compound & symmetry & method & result \\
\hline
In3PAs2 & I-4m2 & DFT-PBEsol & conventional cell volume 325.3 Å³; number of atoms in the cell 12 \\
F2 Lu1 S2 Sc1 & Imma, no. 74 & hybrid DFT (HSE06) & conventional cell volume 350.4 Å³; number of atoms in the cell 24 \\
Pd1 Ta6 Te1 & Cmcm, no. 63 & DFT-PBEsol & conventional cell volume (32 atoms) 605.1 Å³; volume per atom 18.91 Å³ \\
delta-tantalum nitride & Fm-3m, no. 225 & SCAN & conventional cell volume (8 atoms) 83.92 Å³ \\